* Al₂CoFe [P4/mmm]: r2SCAN modulus of elasticity in shear 107 GPa, elastic modulus 260 GPa
* Nb₆Mg₃O₁₁ [P3̄m1], Mo at the Nb position, 1-in-12 replacement: r2SCAN unit cell dimension a 6.040 Å, c 7.452 Å, average bond length at the dopant site (5 nearest neighbors) 2.135 Å, ΔV/V (per-atom volumes) -0.461 %